First-principles data

With DFT-PBEsol, we obtain for YSeS (space group P1) a bulk modulus B0 of 69 GPa.

Calculations on Ti₁₇MnO₃ (space group R3m) (double counting: fixed, bands: r2scan, kelvin: 600) with r2SCAN+DMFT at 600 K with a fixed double counting yield a DMFT magnetic-ion character of the band-edge states (lesser of the two edge values, 0 if there is no gap or a broad band defines it) of 0.00 %.

With DFT-HSE06, we obtain for chalcopyrite AgInSe₂ (-1.5% uniaxial strain parallel to [110]) a lattice parameter a of 6.121 Å, a lattice parameter c of 12.02 Å, a theoretical density of 5.614 g/cm³, a mean distance to the closest neighbouring atom of 2.618 Å, a min. Se–1NN distance of 2.602 Å and a d_max from Se to its first coordination shell of 2.669 Å. When unstrained AgInSe2 (chalcopyrite, I-42d) is measured, a = 6.102, c = 11.69 Å (298 K) and the density is 5.81 g/cm³ (X-ray).

Calculations on the point defect Sc_Ir in IrO₂ (space group P4₂/mnm) (1 in every 8 substituted) with DFT-HSE06 yield a near-Fermi-level density of states (DOS, window half-width ≈ 0.4 eV) of 0.353 states/eV per atom.

Calculations on ordered Mg₀.₈Zn₀.₂In (space group P1̄) with DFT-r2SCAN yield a shear modulus of 15.9 GPa, a Young's modulus E of 42.9 GPa, a Poisson ratio (ν) of 0.35, a theoretical density of 5.50 g/cm³, a bulk modulus of elasticity of 48.4 GPa and a universal elastic anisotropy index of 0.41.

Calculations on RbHf₄B₂BiSe₂ (space group P6₃/mmc) with r2SCAN+rVV10 yield a theoretical density of 9.78 g/cm³, an energy relative to competing phases of 86 meV/atom, a cohesive energy (E_coh) of 5.79 eV atom⁻¹ and a DOS(EF) of 0.17 per eV per atom.

Calculations on a (112̄3)-oriented SnGe₂ surface (space group P3̄m1) with DFT-r2SCAN yield a work function of 4.22 eV.

Calculations on CoTcO₅ (space group C2/c) with r2SCAN+U yield a c-axis hole effective mass of 0.46 mₑ, a hole effective mass along the b axis of 1.6 mₑ and a mh* normal to the bc plane of 3.9 mₑ.